{"formula": "Mn11Fe8CoB19", "sg": "P1", "xc": "r2SCAN", "total magnetic moment [μB per formula unit]": 38.98}
{"formula": "orthorhombic ReMnB (rhenium manganese boride)", "sg": "Fmmm, #69", "xc": "r2SCAN", "total magnetic moment [μB per formula unit]": 0.00}
{"formula": "orthorhombic LuAgSe2 (lutetium silver selenide)", "sg": "Pnma, #62", "xc": "r2SCAN", "total magnetic moment [μB per formula unit]": 0.00}
{"formula": "hexagonal LiLa3SnS7 (lithium lanthanum tin sulfide)", "sg": "P63, #173", "xc": "r2SCANh", "total magnetic moment [μB per formula unit]": 0.00}
{"formula": "monoclinic V4InO10 (vanadium indium oxide)", "sg": "C2/m, #12", "xc": "PBE+U", "remark": "another spin order may be lower", "total magnetic moment [μB per formula unit]": 1.01}
{"formula": "rhombohedral NaSr3NbO6 (sodium strontium niobium oxide)", "sg": "R-3c, #167", "xc": "r2SCAN", "total magnetic moment [μB per formula unit]": 0.00}
{"formula": "monoclinic copper metavanadate (CuV2O6)", "sg": "C2/c, #15", "xc": "r2SCAN+U", "remark": "the magnetic order is undecided", "total magnetic moment [μB per formula unit]": 1.00}
{"formula": "monoclinic FeO6RuSb2", "sg": "Cm, #8", "xc": "HSEsol", "remark": "another spin order may be lower", "total magnetic moment [μB per formula unit]": 6.0}
{"formula": "orthorhombic Mg2HgS3 (magnesium mercury sulfide)", "sg": "Cmc21, #36", "xc": "HSE06", "total magnetic moment [μB per formula unit]": 0.00}
{"formula": "RbTlPuSe3", "sg": "P21/m", "xc": "r2SCAN+rVV10", "total magnetic moment [μB per formula unit]": 0.00}
{"formula": "monoclinic Lu2O2Te", "sg": "P21/m, #11", "xc": "PBEsol", "total magnetic moment [μB per formula unit]": 0.00}
{"formula": "cubic intermetallic Ti2NbRe", "sg": "F-43m, #216", "xc": "r2SCAN", "total magnetic moment [μB per formula unit]": 2.49}
{"formula": "monoclinic Ag4Al2CoMnS8", "sg": "C2, #5", "xc": "HSE06", "remark": "another spin order may be lower", "total magnetic moment [μB per formula unit]": 6.00}
{"formula": "monoclinic BF5Mn", "sg": "C2/c, #15", "xc": "r2SCAN+U", "total magnetic moment [μB per formula unit]": 0.00}
{"formula": "cubic intermetallic RuNiCoGa", "sg": "F-43m, #216", "xc": "HISS", "remark": "another spin order may be lower", "total magnetic moment [μB per formula unit]": 3.01}
{"formula": "orthorhombic AgMnO2 (silver manganese oxide)", "sg": "Cmcm, #63", "xc": "r2SCAN+U", "total magnetic moment [μB per formula unit]": 0.00}
{"formula": "cubic Li2PdGe (lithium palladium germanide)", "sg": "F-43m, #216", "xc": "PBEsol", "total magnetic moment [μB per formula unit]": 0.00}
{"formula": "hexagonal iron germanide", "sg": "P6/mmm, #191", "xc": "LDA", "remark": "other calculations of this phase find no net moment", "total magnetic moment [μB per formula unit]": 1.10}
{"formula": "monoclinic AmB3Eu4O10", "sg": "Cm, #8", "xc": "r2SCAN", "total magnetic moment [μB per formula unit]": 34.00}
{"formula": "monoclinic Ag2CrF8H2", "sg": "C2/m, #12", "xc": "r2SCAN+U", "total magnetic moment [μB per formula unit]": 2.00}
{"formula": "rhombohedral Hf2Ti2N3 (hafnium titanium nitride)", "sg": "R3m, #160", "xc": "PBEsol", "total magnetic moment [μB per formula unit]": 0.32}
{"formula": "monoclinic gallium molybdate (Ga2Mo3O12)", "sg": "P2/c, #13", "xc": "r2SCAN+U", "total magnetic moment [μB per formula unit]": 0.00}
{"formula": "monoclinic VAgIn2P7 (vanadium silver indium phosphide)", "sg": "P21/m, #11", "xc": "PBE", "total magnetic moment [μB per formula unit]": 0.00}
{"formula": "cubic CuBeP (copper beryllium phosphide)", "sg": "F-43m, #216", "xc": "HSEsol", "total magnetic moment [μB per formula unit]": 0.00}